Crystal	Space group	Method	Result
Mn3GeN	Cmcm	DFT-r2SCAN	volume of the unit cell (20 atoms) 257.4 Å³
cubic LiMgAuGe	F-43m, #216	DFT-PBE	volume of the unit cell (Z = 4) 269.1 Å³
SiO2	P21	r2SCAN+D3(BJ)	volume of the unit cell 173.0 Å³; number of formula units Z 4; volume per atom 14.41 Å³
trigonal Fe2Co3In	P-3m1, #164	DFT-r2SCAN	volume of the unit cell 75.42 Å³; number of formula units Z 1
δ-Y2S3	P2_1/m, #11	DFT-r2SCAN	volume of the unit cell (30 atoms) 717.3 Å³
trigonal NbVN2	P3m1, #156	DFT-PBE	volume of the unit cell 47.78 Å³; number of atoms in the cell 4; volume per atom 11.95 Å³
monoclinic MgZnBe2Te4	P2_1, #4	r2SCAN+rVV10	volume of the unit cell 420.2 Å³; number of formula units Z 2; volume per atom 26.26 Å³
Ra2AcSbO6	Fm-3m	DFT-r2SCAN	volume of the unit cell 695.6 Å³; number of atoms in the cell 40
Zn2HgAsI3	Pm	DFT (LDA)	volume of the unit cell 225.6 Å³; number of formula units Z 1
monoclinic Li3BiS3	P2_1/m, #11	r2SCAN+rVV10	volume of the unit cell (Z = 2) 276.6 Å³; volume per atom 19.76 Å³
TiIr	P4/mmm	SevenNet-0 (machine-learned potential)	volume of the unit cell (Z = 1) 30.30 Å³
orthorhombic SnH4	Pban, #50	vdW-DF-cx	volume of the unit cell (Z = 2) 172.5 Å³
cubic AgSbO3	Pm-3m, #221	DFT-PBEsol	volume of the unit cell 61.17 Å³; number of atoms in the cell 5; volume per atom 12.23 Å³
RhNiCu2	R-3m	DFT-r2SCAN	volume of the unit cell (hexagonal axes) 143.7 Å³; number of formula units Z 3
monoclinic K3Er2ScSe6	C2/m, #12	r2SCAN+rVV10	volume of the unit cell 651.6 Å³; number of formula units Z 2
tetragonal Cs2KMoBrCl5	I4mm, #107	SevenNet-l3i5 (machine-learned potential)	volume of the unit cell (20 atoms) 680.7 Å³
anti-CdI2-type Ag2F	-	DFT-PBE	volume of the unit cell 47.50 Å³; number of atoms in the cell 3
monoclinic NiCoSb2S2	P2_1, #4	DFT-r2SCAN	volume of the unit cell (12 atoms) 205.7 Å³
Ni2In3	P-3m1	DFT-PBEsol	volume of the unit cell 86.69 Å³; number of formula units Z 1
monoclinic NbZr2TiSi4	Pm, #6	DFT-PBE	volume of the unit cell (8 atoms) 131.6 Å³; volume per atom 16.45 Å³
Na3BS3	C2/c	DFT-r2SCAN	volume of the unit cell 573.2 Å³; number of formula units Z 4
orthorhombic NbOF3	P2_12_12_1, #19	DFT-r2SCAN	volume of the unit cell (20 atoms) 266.0 Å³; volume per atom 13.30 Å³
orthorhombic Ta5Cr	Cmmm, #65	r2SCAN+rVV10	volume of the unit cell (12 atoms) 202.1 Å³
hexagonal AlB5N6	P-6m2, #187	rVV10	volume of the unit cell (Z = 1) 121.3 Å³; volume per atom 10.11 Å³